PET-OMAD-S (machine-learned potential) run on Na3LaAs2 [No. 12] finished: unit cell volume = 283.9 Å³, number of atoms in the cell = 12
r2SCAN run on BaCa3Rh [P63/mmc] finished: unit cell volume (10 atoms) = 382.5 Å³
optB86b-vdW run on ZrCo2 [Fd-3m] finished: unit cell volume (Z = 8) = 319.7 Å³, volume per atom = 13.32 Å³
r2SCAN run on YZr2P3 [No. 71] finished: unit cell volume (12 atoms) = 236.9 Å³
r2SCAN run on HfNb2Ge2 [No. 127] finished: unit-cell volume (10 atoms) = 172.5 Å³
HSE06 run on TaCu2 [P63/mmc] finished: unit cell volume (Z = 2) = 83.98 Å³
LDA run on elemental tin [No. 206] finished: unit cell volume (16 atoms) = 479.0 Å³, volume per atom = 29.94 Å³
r2SCAN run on CuWO3 [P-1] finished: conventional cell volume (Z = 16) = 1074 Å³